Crystal; Space group; Case; Functional; Remark; Result
LaCu; No. 63; -; BEEF-vdW; -; "mean density of states in a window of roughly ±0.2 eV centred on E_F 1.011 states/eV per atom; average electron speed at the Fermi level 2.645 10⁵ m/s"
KNa₄FeO₄; No. 61; -; r2SCAN+U; -; enthalpy of formation -1.6 eV per atom
Ca(NH₃)₂Cl₂; No. 74; -; r2SCAN+rVV10; -; conduction-band effective mass 0.46 m_0
V₃CrGe₄; No. 146; -; r²SCAN; the magnetic order is undecided; net magnetization 0.0 μB per atom
Fm-3m LaN(100) covered by P4/nmm BiOI(001); -; -; r2SCAN+rVV10; -; "work of separation W_sep 0.53 J m⁻²; shortest interatomic distance across the interface 3.45 Å"
KSbO₂; No. 15; -; r²SCAN; -; conduction-band effective mass 0.65 m_0
SrY₂Mg₃; No. 123; -; r²SCAN; -; "optical dielectric constant (real part, 633 nm) -3.4; optical dielectric constant (imaginary part, 633 nm) 13"
CsSbP₂S₇; No. 5; -; r2SCAN+rVV10; -; "hole mass along the a-axis 2.3 m_0; effective mass of holes in the b direction 3.3 m_0; out-of-plane hole effective mass (⊥ ab) 5.3 m_0"
NdAu₂Si₂; No. 139; -; r²SCAN; -; resistivity–mean free path product along the worst axis 17.7 ×10⁻¹⁶ Ω m²
Ag₃Ga₂Sn; No. 63; -; r²SCAN; -; volume per atom 19 Å^3/atom
C₃H₁₀NI; No. 11; -; r2SCAN+rVV10 shifted to the HSE06 gap; -; "threshold energy for direct absorption of 1 per micrometer 5.78 eV; calculated absorption onset relative to the band gap 0.00 eV; threshold energy for direct absorption of 10 per micrometer 6.09 eV; direct-transition absorption coefficient α(589 nm) 0.00 per μm; maximum theoretical PV efficiency for a 0.5-micrometer-thick absorber (direct absorption only) 0.0 %"
CaLaPdZn₂; No. 44; -; GGA-PBEsol; -; volume per atom 22 Å^3/atom
CrFe₂Ru; No. 139; -; LDA; -; net magnetization 0.1 μB per atom
BaSrW₂O₈; No. 119; -; SevenNet-l3i5 (machine-learned potential); -; "second-order elastic constant C44 15.78 GPa; polycrystalline Poisson's ratio ν (Hill average) 0.383; longitudinal wave speed c_L in a polycrystal 3.606 km s⁻¹; transverse elastic wave velocity in the polycrystal 1.570 km s⁻¹; elastic-constant Debye temperature T_D 197.9 K"
scheelite-type YVO4; I41/a; Ca on Y's site; the study of a defect (r2SCAN, against HSE06's band edges); -; defect formation energy E_f (E_F at midgap, most favorable chemical potentials) 0.44 eV
LaBi₃Fe₄O₁₂; No. 6; -; r2SCAN+U; -; "Fe–O nearest-neighbor distance 2.01 Å; Bi–O nearest-neighbor distance 2.28 Å; La–O nearest-neighbor distance 2.40 Å"